[r²SCAN] orthorhombic lithium copper vanadate, (001) face, terminated by a half-occupied layer of Li over 2 O: m_loc of the uppermost Cu sites = 0.66 μB
[r2SCAN+U] Ni₂Te₃O₈ (No. 15), (001) face, terminated by O over Te: m_loc of the uppermost Ni sites = 1.66 μB
[r2SCAN+U] BaCo2(AsO4)2 (R-3), (01-15) surface, ending in O over O: m_loc of the uppermost Co sites = 2.50 μB
[r2SCAN+U] Cs₂CrH₄F₁₀ (No. 14), (10-1) face, terminated by F over F and H: m_loc of the uppermost Cr sites = 1.59 μB
[r²SCAN] Y-211 (Y-211), (100) face, terminated by YO₂ over BaO: m_loc of the uppermost Cu sites = 0.59 μB
[r²SCAN] KCuAlF6 (Pnma), (010) surface, ending in half a plane of F over half a plane of AlF2, half a plane of F and KCuF2: m_loc of the uppermost Cu sites = 0.76 μB